{"compound": "TiNiSi", "space_group": "F-43m", "method": "DFT-LDA", "CBM effective mass [m_e]": 0.85}
{"compound": "Sr₂Te₃", "space_group": "P-1", "system": "with the lattice vectors of Sr₂Se₃", "method": "r2SCAN meta-GGA", "CBM effective mass [m_e]": 0.14}
{"compound": "NpPb₂SrO₆", "space_group": "R3", "method": "r2SCAN meta-GGA", "CBM effective mass [m_e]": 15.00}
{"compound": "Cs2HfCl4Br2", "space_group": "C2/m", "method": "AM05", "remark": "doubtful", "CBM effective mass [m_e]": 2.09}
{"compound": "Cr₂FeCuO₇", "space_group": "P1", "method": "r2SCAN+U", "CBM effective mass [m_e]": 3.10}
{"compound": "Ga₂Se₂S", "space_group": "Imm2", "method": "r2SCAN+rVV10", "CBM effective mass [m_e]": 0.20}
{"compound": "SrSiCl₆", "space_group": "Fm-3m", "method": "PBEsol+D3", "CBM effective mass [m_e]": 0.47}
{"compound": "GaIBr", "space_group": "C2/m", "method": "HSE06+D3(BJ)", "CBM effective mass [m_e]": 0.34}
{"compound": "Cd₂ZnMgSTe₃", "space_group": "Pm", "method": "GGA-PBEsol", "CBM effective mass [m_e]": 0.10}
{"compound": "SiBr₄ (tetrabromosilane)", "space_group": "I-43m", "method": "PBEsol+D3(BJ)", "remark": "doubtful", "CBM effective mass [m_e]": 2.13}
{"compound": "KNaTe", "space_group": "F-43m", "method": "LDA+SOC", "CBM effective mass [m_e]": 0.24}
{"compound": "SnLa₂BaO₆", "space_group": "R3", "method": "r2SCAN meta-GGA", "CBM effective mass [m_e]": 0.53}
{"compound": "BaRb₂O₂", "space_group": "P-3m1", "method": "r2SCAN+rVV10", "CBM effective mass [m_e]": 0.46}
{"compound": "TlKS", "space_group": "P3m1", "method": "mBJ", "CBM effective mass [m_e]": 0.39}
{"compound": "Co₂CdF₆", "space_group": "P-31m", "method": "r2SCAN+U", "CBM effective mass [m_e]": 0.50}
{"compound": "Th₂NAsO", "space_group": "Cm", "method": "GGA-PBEsol", "CBM effective mass [m_e]": 0.70}
{"compound": "CaMn₂P₂O₈", "space_group": "C2/c", "method": "r2SCAN+U", "CBM effective mass [m_e]": 0.60}
{"compound": "BiAlMg₂O₆", "space_group": "R3", "method": "M11-L", "CBM effective mass [m_e]": 0.35}
{"compound": "CdTe₂O₅", "space_group": "C2/c", "method": "MS1", "CBM effective mass [m_e]": 0.39}
{"compound": "RbAgYBr5", "space_group": "C2/c", "method": "r2SCAN+rVV10", "CBM effective mass [m_e]": 0.73}
{"compound": "ZnIn2TeSe3", "space_group": "P1", "method": "r2SCAN+rVV10", "CBM effective mass [m_e]": 0.15}
{"compound": "Y4N2S2Se", "space_group": "C2/m", "method": "GGA-PBEsol", "CBM effective mass [m_e]": 1.01}
{"compound": "BaTiF₆ (barium hexafluorotitanate)", "space_group": "R-3m", "method": "r2SCAN meta-GGA", "CBM effective mass [m_e]": 11.00}
{"compound": "ZnCu₂SiO₄", "space_group": "C2/m", "method": "GAM", "CBM effective mass [m_e]": 0.47}